{"compound": "Y6NiSe5", "space_group": "C2/m", "method": "DFT (r2SCAN)", "EFG Vzz (Ni) [×10²¹ V/m²]": -1.66, "EFG asymmetry (Ni)": 0.82, "unsigned quadrupole coupling constant (QCC) of Ni [MHz]": 6.50, "highest-frequency Ni NQR line [MHz]": 3.60}
{"compound": "Ta2VO6", "space_group": "P-31m", "method": "r2SCAN+U", "E_form [eV per atom]": -2.94}
{"compound": "CdSiAsP", "space_group": "Cc", "system": "silicon-site vacancy", "method": "r2SCAN with HSE06 band edges", "PL FWHM (300 K, hole capture, initial charge -2) [eV]": 0.33}
{"compound": "CaRuB", "space_group": "P4/nmm", "method": "DFT (r2SCAN)", "a-axis length [Å]": 4.001, "unit-cell edge length c [Å]": 8.030, "calculated density [g/cc]": 3.925, "nearest-neighbor distance averaged over all atoms [Å]": 2.362, "mean bond length at the B site for 4-fold coordination [Å]": 2.095}
{"compound": "Cr2Ti3Sn(PO4)6", "space_group": "P1", "method": "r2SCAN+U", "n(Cr 3d) per atom summed over filled states": 4.3, "occupied Cr 3d band centre relative to the VBM [eV]": -2.16, "n(Ti 3d) per atom summed over filled states": 2.0, "occupied Ti 3d band centre relative to the VBM [eV]": -4.59, "n(Sn 5s) per atom summed over filled states": 0.6, "occupied Sn 5s band centre relative to the VBM [eV]": -11.08}
{"compound": "FePtSbO6", "space_group": "P-31c", "method": "hybrid DFT (HSE06)", "theoretical bandgap energy [eV]": 2.69}
{"compound": "beta-Ga2O3", "space_group": "C2/m", "system": "Al on Ga's site next to Ca on Ga's site", "method": "hybrid DFT (HSE06)", "remark": "shallow levels aren't counted", "highest stable charge state [e]": 1, "minimum stable defect charge q [e]": -1}
{"compound": "Li2GeTe3", "space_group": "Imm2", "method": "hybrid DFT (HSE06)", "E_form [eV per atom]": -0.60}
{"compound": "MgTa2Rh3Sb3", "space_group": "Cc", "method": "DFT (r2SCAN)", "effective mass mn* for electrons 5° away from [10−1] [m_e]": 1.0, "conduction-band effective mass normal to that direction [m_e]": 0.73}
{"compound": "Mg2HfZr9", "space_group": "P4/mmm", "method": "DFT (r2SCAN)", "remark": "metallic, and in good metals electrons carry most of the heat", "B/G": 2.04, "speed of longitudinal sound waves [km s⁻¹]": 4.69, "S-wave velocity VS [km s⁻¹]": 2.55, "average sound speed v_avg [km s⁻¹]": 2.85, "Debye temperature θD [K]": 299, "glass limit of κ_lat [W/mK]": 0.68}
{"compound": "NaCl-type InTe(110) surface", "system": "InTe termination above InTe", "method": "r2SCAN+rVV10", "work function Φ [eV]": 4.42}
{"compound": "YbY2S4", "space_group": "I-42d", "method": "hybrid DFT (HSE06)", "theoretical bandgap energy [eV]": 1.74}
{"compound": "Sc2IrPd3Sn4", "space_group": "P-4m2", "method": "DFT (r2SCAN)", "NN Pd–Sn separation [Å]": 2.53, "NN Ir–Sn separation [Å]": 2.65, "NN Sc–Sn separation [Å]": 3.08}
{"compound": "GaZr2MoN5", "space_group": "P1", "method": "DFT (r2SCAN)", "calculated density [g/cc]": 6.29, "formation energy ΔEcp relative to the most competing phases [meV per atom]": 31, "electronic density of states at the Fermi level N(EF) [per eV per atom]": 0.07}
{"compound": "SrGa2S4", "space_group": "Fddd", "method": "r2SCAN+D3", "low-frequency dielectric constant": 8.5, "experimental value": "static permittivity 14 (orthorhombic)"}
{"compound": "AlN", "system": "interstitial hydrogen neighboring a titanium dopant on an aluminum site", "method": "hybrid DFT (HSE06)", "binding energy (energy cost of separating the pair) for Fermi level at the valence band maximum [eV]": -0.59, "binding energy (energy cost of separating the pair) for Fermi level in the middle of the gap [eV]": 0.46, "binding energy (energy cost of separating the pair) for Fermi level at the conduction band minimum [eV]": 0.09, "binding energy (energy cost of separating the pair) for neutral defects [eV]": 2.50}
{"compound": "La3AgSiS7", "space_group": "P63", "system": "silicon on the sulfur site, site 6c at 0.09 0.26 0.52, in the growth that favours it most", "method": "r2SCAN with HSE06 band edges", "remark": "further charges may be stable", "defect formation energy ΔHD,q (q = -2, EF = EV) [eV]": 7.65}
{"compound": "InSe3", "space_group": "P1", "method": "r2SCAN+SOC", "remark": "The undoped crystal's own electrons and holes change the coefficient by 10 μV/K or more up to 10¹⁹ per cm³ at 900 K, and the second set's often at heavier doping and lower temperature too. Those values, of which some even have their sign reversed, hang on the gap, and on giving electrons and holes the same relaxation time. r2SCAN usually makes a gap too narrow. HSE06 gives these bands a gap of 1.38 eV", "undoped electrical conductivity over relaxation time along the best-conducting direction at 600 K [×10¹⁸ per Ω m s]": 0.0026, "undoped electrical conductivity over relaxation time along the best-conducting direction at 900 K [×10¹⁸ per Ω m s]": 0.077, "second-highest principal conductivity over scattering time at 600 K without doping [×10¹⁸ per Ω m s]": 0.0016, "second-highest principal conductivity over scattering time at 900 K without doping [×10¹⁸ per Ω m s]": 0.047, "undoped conductivity-to-relaxation-time ratio in the third most conductive principal direction at 600 K [×10¹⁸ per Ω m s]": 0.00084, "undoped conductivity-to-relaxation-time ratio in the third most conductive principal direction at 900 K [×10¹⁸ per Ω m s]": 0.025}
{"compound": "Zn2InSb2", "space_group": "I4/mmm", "method": "HSE12s", "cell volume per atom [Å3/atom]": 25.6}
{"compound": "tetragonal Na3SbS4", "space_group": "P-421c", "method": "hybrid DFT (HSE06)", "high-frequency dielectric constant": 4.16, "refractive index": 2.04, "birefringence magnitude": 0.014, "sub-bandgap reflectance": 0.117, "electronic polarisability [Å³ per formula unit]": 22.9}
{"compound": "VS2", "space_group": "R-3m", "method": "r2SCAN+rVV10", "calculated density [g/cc]": 3.52}
{"compound": "C3H9Li2NO7S", "space_group": "P-1", "method": "r2SCAN+rVV10", "K0 [GPa]": 26}
{"compound": "HfGe2", "space_group": "P6222", "method": "DFT (r2SCAN)", "shortest Ge–Ge bond length [Å]": 2.75, "NN Hf–Ge separation [Å]": 2.77}
{"compound": "La3NbO7", "space_group": "C2221", "method": "DFT (r2SCAN)", "average electron effective mass [m_e]": 1.40}
{"compound": "MgHg3Te4", "space_group": "P3m1", "method": "hybrid DFT (HSE06)", "theoretical bandgap energy [eV]": 0.46}
{"compound": "K2PtCl6", "space_group": "I4/m", "method": "r2SCAN+rVV10", "Bader partial charge averaged over K sites [e]": 0.88, "Bader partial charge averaged over Pt sites [e]": 1.06, "Bader partial charge averaged over Cl sites [e]": -0.47}
{"compound": "Ni2B", "space_group": "I4/mcm", "system": "-2.4% uniaxial strain along [001]", "method": "rev-vdW-DF2", "electronic DOS in a window of about ±0.2 eV centered on the Fermi energy [states/eV per atom]": 0.637}
{"compound": "YbAu2Si2", "space_group": "I4/mmm", "method": "DFT (r2SCAN)", "EFG asymmetry (Si)": 0.00}
{"compound": "AgZn2GaSe4", "space_group": "I-42m", "method": "r2SCAN+SOC", "undoped a-axis Seebeck coefficient at 900 K [uV/K]": -520, "intrinsic Seebeck coefficient along the c axis at 900 K [uV/K]": -517}
{"compound": "Mg3TeSe2", "space_group": "Cc", "system": "holes", "method": "HSE06+SOC", "S at carrier concentration 1e+18 cm⁻³ and T = 600 K [uV/K]": 685, "S at carrier concentration 1e+19 cm⁻³ and T = 600 K [uV/K]": 487, "S at carrier concentration 1e+20 cm⁻³ and T = 600 K [uV/K]": 293, "S at carrier concentration 1e+21 cm⁻³ and T = 600 K [uV/K]": 116}
{"compound": "Zr5SnSb3", "space_group": "P63/mcm", "method": "DFT (r2SCAN)", "unscreened free-carrier plasma energy ħω_p [eV]": 2.86, "minimum unscreened plasma energy over polarizations [eV]": 2.62, "lowest plasmon energy [eV]": 16.92, "−Re(ε)/Im(ε) at a wavelength of 633 nm": 0.01, "solar absorptance αs (opaque) [%]": 44, "daylight transmittance of a 10 nm film [%]": 28}
{"compound": "TbSF", "space_group": "P4/nmm", "system": "praseodymium dopant on a terbium site", "method": "r2SCAN with HSE06 band edges", "remark": "4f levels left out", "transition level ε(0/+1) measured from the VBM [eV]": 0.05, "transition level ε(0/+1) measured down from the CBM [eV]": 2.13}